First-principles data

We ran r2SCAN on Hf3Pt4Si4 in Immm and found that its Pt–Si nearest-neighbor distance is 2.35 Å and its Hf–Si nearest-neighbor distance is 2.77 Å.
When Chevrel-type CdMo6Se8 is calculated with r2SCAN, the interband contribution to ε_2 at 0.5 eV is 15, the interband contribution to ε_2 at 0.75 eV is 7.1, the interband contribution to ε_2 at 1 eV is 5.9, the interband contribution to ε_2 at 1.25 eV is 7.9, the interband contribution to ε_2 at 1.5 eV is 8.8 and the interband contribution to ε_2 at 2 eV is 12.
When Cs2MgMnF6 in R3m, #160 is calculated with r2SCAN+U, the electron density-of-states effective mass is 0.38 m₀, the N_c at room temperature is 5.8e+18 cm⁻³, the ΔE to next CB (same spin) is 0.62 eV, the absolute energy difference between the majority- and minority-spin conduction band edges is 0.04 eV, the m_h* (DOS) is 25 m₀ and the 300 K effective density of valence-band states N_V is 3.1e+21 cm⁻³.
When Ca2CuSi2 in C2/m, #12 is calculated with r2SCAN, the V/N is 20.4 Å³ per atom.
When CaLaPd5As2 in P4/mmm is calculated with r2SCAN, the product of resistivity and electron mean free path along the least favourable axis is 41.6 ×10⁻¹⁶ Ω m².
We ran r2SCAN+rVV10 with HSE06 band edges on O on S's site in ZrS2 in R-3m (site 6c at 0 0 0.21, in the growth that favours it most) and found that its formation energy ΔE_f with the Fermi level at the center of the bandgap is 0.69 eV.
When K4Ca2Cd2BiSb3 in Fmm2, #42 is calculated with r2SCAN, the highest Γ-point phonon frequency of the simulation cell is 207.4 cm⁻¹ and the alloy formation enthalpy from the P-4m2 parent compounds K2CaCdSb2 and K2CaCdBi2 is 0.823 meV per atom.
When Bi2Re2O9 in I4/mmm is calculated with r2SCAN, the ΔH_f is -1.61 eV/atom.
When Li2CdGeS4 in Pmn21 is calculated with r2SCAN, the maximum e_33 over all directions is 0.32 C/m², the maximum d_33 over all directions is 6.5 pC/N, the max. shear d coefficient is 11.2 pC/N, the magnitude of the hydrostatic piezoelectric coefficient d_h is 0.8 pC/N, the maximum longitudinal piezoelectric voltage coefficient is 90.9 mV m/N and the max. coupling kt² is 1.9 %.
We ran r2SCAN+rVV10 on Li(100) (Im-3m)/CsPbF3(100) (Pm-3m) (remark: this method failed a lab check: work of separation) and found that its W_sep is 0.730 J/m2.
When the AgScO2(0001) (R-3m)/Ga2O3(100) (C2/m) interface is calculated with r2SCAN+rVV10 with HSE06 band edges, the band offset VBM(AgScO2) − VBM(Ga2O3) is 3.22 eV and the band offset CBM(AgScO2) − CBM(Ga2O3) is 2.57 eV.
When Sr4PdTi3O12 in P-1 is calculated with r2SCAN shifted to the HSE06 gap, the static refractive index n(0) is 2.39, the high-frequency relative permittivity is 5.70, the refractive index n (λ = 589 nm) is 2.56, the Δn(λ → ∞) is 0.025, the birefringence at a wavelength of 589 nm is 0.063 and the lowest photon energy with direct absorption coefficient α_dir ≥ 1 μm⁻¹ is 2.59 eV.